Gd2O3 (Ia-3): calculated and measured properties

### Bulk modulus
| source | value | notes |
|---|---|---|
| measured | 134 GPa | C-type cubic, B0' fixed at 4 |
| measured | 188 GPa | C-type cubic, B0' fixed at 4 |
| r2SCAN | 142 GPa | calculated |

### Heat capacity at 300 K
| source | value | notes |
|---|---|---|
| measured | 106.7 J/(mol K) | heat capacity, 298.15 K |
| r2SCAN | 105 J/(K mol Gd2O3) | calculated |